DFT results

## VSbF₈ (space group P-1)
r2SCAN+rVV10 results
unit cell volume: 547.2 Å³
number of atoms in the cell: 40

## NbRuPtPd (space group Pmmm)
GGA-PBEsol results
unit cell volume: 59.13 Å³
number of atoms in the cell: 4

## K2TlZn6Sc3O12 (space group C2/m)
r²SCAN results
unit cell volume: 620.6 Å³
number of atoms in the cell: 48

## C₃H₅AuFAs (space group P2₁/m)
r2SCAN+D3(BJ) results
unit cell volume (Z = 2): 210.0 Å³
volume per atom: 9.546 Å³

## Sn₈Nb₇O₂₄(PO₄) (space group Cm)
r2SCANh results
unit cell volume (88 atoms): 1239 Å³

## LaSbSe (space group I4/mmm)
GGA-PBEsol results
unit cell volume (Z = 4): 325.3 Å³

## Mg₂Zn₅Hg₃S₆Se₄ (space group C2)
PET-OMat-S (machine-learned potential) results
unit cell volume: 959.9 Å³
number of formula units Z: 2

## KCaCO3F (space group P-6m2)
PET-OMAD-S+D3(BJ) (machine-learned potential) results
unit cell volume (Z = 1): 96.24 Å³

## Cd₁₂Zn₄OTe₁₅ (space group R3m)
HSEsol results
unit cell volume (hexagonal axes, 96 atoms): 2958 Å³
volume per atom: 30.81 Å³

## AuB (space group I4/mmm)
rev-vdW-DF2 results
unit cell volume (Z = 4): 115.4 Å³

## AgCu₂Al₄ (space group R-3m)
GGA-PBEsol results
unit cell volume (hexagonal axes): 309.5 Å³
number of atoms in the cell: 21

## CsI2 (space group C2/m)
PET-OMAD-S (machine-learned potential) results
unit cell volume (Z = 4): 649.1 Å³
volume per atom: 54.09 Å³

## Mg₂NiZnSn₂ (space group R3m)
PET-OMat-S (machine-learned potential) results
unit cell volume (hexagonal axes, 18 atoms): 371.0 Å³
volume per atom: 20.61 Å³

## orthorhombic GeS (space group Pnma)
BEEF-vdW results
unit cell volume (8 atoms): 186.1 Å³

## Hf2Ag (space group Cmmm)
GGA-PBEsol results
unit cell volume (12 atoms): 234.9 Å³

## BaSiN₂ (space group I-42d)
r²SCAN results
unit cell volume (16 atoms): 231.0 Å³

## BaBr₂·2H₂O (space group C2/c)
r²SCAN results
unit cell volume (36 atoms): 577.8 Å³

## Fr2KInH2F4 (space group I4/mmm)
PET-MAD-S 1.6 (machine-learned potential) results
unit cell volume: 412.4 Å³
number of atoms in the cell: 20

## Ti4Rh2Pt2CuAg3Al4 (space group I-42m)
r2SCAN+SOC results
unit cell volume: 481.8 Å³
number of formula units Z: 2

## Ga₄AlNSb₄ (space group R3m)
HSE results
unit cell volume (hexagonal axes, Z = 3): 766.0 Å³

## Pb₂Si₇C (space group Cm)
r²SCAN results
unit cell volume (20 atoms): 429.1 Å³

## Hf₄SbC₂As (space group P-6m2)
r2SCAN-L results
unit cell volume (Z = 1): 132.7 Å³
volume per atom: 16.59 Å³

## CsTiS₂ (space group R3m)
MACE-MPA-0 (machine-learned potential) results
unit cell volume (hexagonal axes, 12 atoms): 289.6 Å³

## Cd₂Zn₂TeS₃ (space group Cm)
GGA-PBEsol results
unit cell volume (16 atoms): 381.7 Å³

## HgPb₂Sn₂Te₅ (space group Imm2)
PET-OMAD-S (machine-learned potential) results
unit cell volume (20 atoms): 622.5 Å³

## Ni7Ge2Si2 (space group P3m1)
r²SCAN results
unit cell volume (11 atoms): 128.8 Å³

## Mg₂SeTe (space group I-42d)
SCAN+rVV10 results
unit cell volume: 470.0 Å³
number of formula units Z: 4

## CaMgGe (space group F-43m)
PBEsol+D3 results
unit cell volume: 296.1 Å³
number of atoms in the cell: 12
volume per atom: 24.67 Å³

## Cs₃KAu₃ (space group C2/m)
r²SCAN results
unit cell volume: 1302 Å³
number of atoms in the cell: 28

## GaAl2N3 (space group P3m1)
GGA-PBEsol results
unit cell volume: 64.75 Å³
number of formula units Z: 1

## Cs₄Pb₃GeBr₁₂ (space group Im-3m)
GGA-PBEsol results
unit cell volume: 1542 Å³
number of formula units Z: 2

## W₂TiS₆ (space group P-6m2)
r2SCAN+D3(BJ) results
unit cell volume: 169.6 Å³
number of formula units Z: 1
volume per atom: 18.84 Å³